Simulation summary

1. Ca₂AlVO₆ (P2₁/c, monoclinic): r2SCAN+rVV10 unit cell volume (20 atoms) 203.4 Å³
2. ordered Cd₀.₇₅Zn₀.₂₅S₀.₇₅Se₀.₂₅ (P3m1, trigonal): DFT-LDA unit-cell volume 185.3 Å³, number of atoms in the cell 8
3. YScO₄ (Cm, monoclinic): SevenNet-0 (machine-learned potential) cell volume V (Z = 2) 144.8 Å³
4. RbMgCrF₇ (Cmcm, orthorhombic): PBE+U unit-cell volume 534.8 Å³, number of atoms in the cell 40, volume per atom 13.37 Å³
5. Pd₃In (Pm-3m, cubic): hybrid DFT (HSE06) cell volume 64.19 Å³, number of atoms in the cell 4
6. Mg₄AuCu₃ (P4/mmm, tetragonal): r2SCAN+SOC cell volume V (Z = 1) 125.8 Å³
7. luzonite Ga₃AlAs₄: PET-OMAD-S (machine-learned potential) unit-cell volume 182.3 Å³, number of formula units Z 1
8. Cu₆SnWSe₇S (R3m, rhombohedral): DFT (PBEsol) conventional cell volume (hexagonal axes) 1027 Å³, number of atoms in the cell 48